Computed values

crystal & space group & case & theory & remark & result \\
\hline
CuGaSn & R-3m & - & r²SCAN & - & length of lattice vector a 4.312 angstrom; cell length c 21.21 angstrom; D_calc 7.353 g/cm^3; average nearest-neighbour interatomic distance 2.524 angstrom; shortest nearest-neighbor distance 2.465 angstrom \\
Hf4Fe3Cu & P4/mmm & - & r²SCAN & - & wavelength of the dip in R(λ) 460 nm; reflectance at the dip 45 % \\
BaPtAuGe2 & I-4m2 & - & DFT-LDA & - & V/N 21.2 Å³/atom \\
SrYAuSe3 & P21/m & - & r²SCAN+rVV10 & - & nearest-neighbour Au–Se distance 2.65 angstrom; nearest-neighbour Y–Se distance 2.85 angstrom; nearest-neighbour Sr–Se distance 3.10 angstrom \\
TiPt2Ga & P63/mmc & - & GGA-PBEsol & - & density of states N(E) averaged over approximately EF ± 0.2 eV 0.515 states/eV per atom; Voigt–Reuss–Hill shear modulus 58.72 GPa; E_VRH 160.6 GPa; stiffness matrix element C11 314.6 GPa; stiffness matrix element C12 164.6 GPa; stiffness matrix element C13 131.5 GPa \\
HfPt2 & I4/mmm & - & r²SCAN & - & D_calc 18.33 g/cm^3; formation energy with respect to competing phases 69 meV per atom; E_coh per atom 7.02 eV per atom; total DOS at the Fermi energy 0.51 per eV per atom \\
Cu2ZnSnSe2S2 & Fmm2 & n-type carriers & HSE06 + SOC & - & maximum power factor per unit relaxation time (PF/τ) for Seebeck magnitudes ≥ 100 μV/K at 300 K 1.4 ×10¹⁰ W/(m K² s); maximum power factor per unit relaxation time (PF/τ) for Seebeck magnitudes ≥ 100 μV/K at 600 K 4.3 ×10¹⁰ W/(m K² s); maximum power factor per unit relaxation time (PF/τ) for Seebeck magnitudes ≥ 100 μV/K at 900 K 21 ×10¹⁰ W/(m K² s) \\
YBiO2S & P3m1 & - & r²SCAN & - & Frohlich constant for electrons 1.50; polaron binding energy E_pol (electron) 78 meV; electron-polaron mass m_pol 0.78 m₀; hole–LO-phonon Fröhlich coupling αh 1.77; hole polaron binding energy 91 meV; polaron-renormalized hole effective mass 1.1 m₀ \\
LaRuIn5 & P4/mmm & - & r²SCAN & metallic, and in good metals electrons carry most of the heat & electronic thermal conductivity from the Wiedemann–Franz law at 300 K 38 W/(m·K); B/G ratio 1.70; longitudinal acoustic velocity 4.06 km s⁻¹; transverse acoustic velocity 2.33 km s⁻¹; Debye sound velocity vD 2.59 km s⁻¹; Debye characteristic temperature 266 K; minimum phonon thermal conductivity 0.58 W/(m·K) \\
silver metagermanate (Ag2GeO3) & Cmc21 & - & r²SCAN shifted to the HSE06 gap & - & n∞ 2.14; high-frequency dielectric constant ε∞ 4.60; refractive index at 589 nm 2.32; Δn (long-wavelength limit) 0.069; Δn at 589 nm 0.158; direct optical absorption onset E_onset at 1 μm⁻¹ 1.77 eV \\
Bi(0001)/single-layer MoTe2 junction & - & - & r²SCAN+rVV10 & - & unrelaxed work of separation W_sep 0.302 J/m2; interfacial spacing 3.43 angstrom; work function Φ of the contact 4.22 eV; sheet-induced vacuum level shift -0.195 eV \\
NH4Sm(C2O4)(SO4)·H2O & P21/c & - & r²SCAN+rVV10 & - & magnitude of the S quadrupole coupling constant 1.86 MHz; highest NQR transition frequency for S 1.04 MHz \\
Ca2CrF8 & P-1 & - & r²SCAN+U & - & elastic modulus c44 53.9 GPa; elastic modulus c55 29.8 GPa; elastic modulus c66 36.8 GPa; elastic modulus c14 16.9 GPa; elastic modulus c15 3.7 GPa; elastic modulus c16 8.1 GPa \\
La3SbAsO & P21/m & - & r²SCAN+rVV10 & - & enthalpy of formation -2.15 eV per atom \\
elemental gallium (Ga) & P-1 & - & r²SCAN & - & ratio of absorption cross-section to particle volume for a small sphere suspended in water at wavelengths of 400 to 700 nm 3.7 μm²/μm³; ratio of absorption cross-section to particle volume for a small sphere suspended in water at wavelengths of 700 to 1350 nm 1.5 μm²/μm³ \\
Mg6RhAu5 & Cmmm & - & r²SCAN & - & mean atoms-in-molecules (AIM) basin volume for Mg 5.6 Å^3; mean atoms-in-molecules (AIM) basin volume for Rh 26.6 Å^3; mean atoms-in-molecules (AIM) basin volume for Au 28.7 Å^3 \\
NiAl3 & Pnma & - & r²SCAN & - & 1D u_rms(Ni) at 298 K 0.069 angstrom; 1D u_rms(Al) at 298 K 0.084 angstrom \\
Al8SbAs7(100) & F-43m & half a layer of Al termination above 4 As, from the bulk band edges & r²SCAN & - & VBM depth below vacuum 5.53 eV \\
HfGeS3 & Pnma & - & r²SCAN & - & compression modulus 20 GPa \\
HfNbN2 & Pbcm & - & r²SCAN & - & reflectance at a wavelength of 450 nm 39 %; reflectance at a wavelength of 550 nm 38 %; reflectance at a wavelength of 633 nm 34 %; reflectance at a wavelength of 650 nm 34 % \\
La5In3O & I4/mcm & - & r²SCAN & - & plasma frequency ωp 1.33 eV; rms electron group velocity at EF 2.08 ×10⁵ m/s; electrical resistivity times electron MFP 65.1 ×10⁻¹⁶ Ω m²; smallest intraband plasma frequency 1.23 eV; maximum plasma frequency 1.37 eV; ρλ product along the best axis 59.7 ×10⁻¹⁶ Ω m² \\
lanthanum oxysulphide (La2O2S) & P63/mmc & - & r²SCAN & - & me* (∥ ab) 0.95 m₀; electron effective mass along [001] 1.3 m₀ \\
Y2Fe3Ir & P63/mmc & - & r²SCAN & - & average QTAIM charge of Y 1.51 e; average QTAIM charge of Fe -0.35 e; average QTAIM charge of Ir -1.98 e \\
Cr3Rh2N & P4132 & - & r²SCAN & - & modulus of elasticity in shear 84.0 GPa; elastic modulus (E) 217 GPa; ν 0.29; D_calc 8.53 g/cm^3; bulk modulus 173 GPa; universal anisotropy index (5G_V/GR + KV/KR − 6) 0.06 \\